First-principles data

Crystal & Symmetry & System & Method & Remark & Result \\
\hline
MnCo2Al3 & I4/mmm & - & DFT (PBEsol) & without LO-TO splitting & highest zone-center phonon 426 cm-1 \\
Mo2AlC & R3m & (01-12) surface, top layer Al, then Mo & r2SCAN meta-GGA & - & work function 4.17 eV \\
La4SnSe3 & I4/mmm & - & r²SCAN+D3(BJ) & - & formation energy -1.97 eV/atom \\
Sc8Ru2In & Imm2 & - & r2SCAN meta-GGA & - & states at the Fermi level 0.71 per eV per atom \\